First-principles data

Cu3AuSn in P213
functional: r²SCAN
remark: elastically unstable
C11: 119 GPa
C12: 103 GPa
C44: -4.3 GPa

TlMn2SnO6 in P1
functional: r²SCAN+U shifted to the HSE06 gap
computed energy difference ΔE (absorption onset minus band gap): 0.69 eV
threshold energy for direct absorption of 10 per micrometer: 2.11 eV
direct contribution to the absorption coefficient at 589 nm: 9.9 per μm
ideal solar cell efficiency η (thickness L = 0.5 μm, direct absorption): 17.4 %